Calculated properties

| Formula | Space group | Method | Enthalpy of formation [eV per atom] | measured |
|---|---|---|---|---|
| Zn₂InOF₅ | Pmn2₁ | r2SCAN+rVV10 | -2.48 | - |
| zinc-blende BP | F-43m | vdW-DF-cx | -0.45 | formation enthalpy -29 kcal/mol, or -0.629 eV/atom (cubic, 295 K, from violet phosphorus) |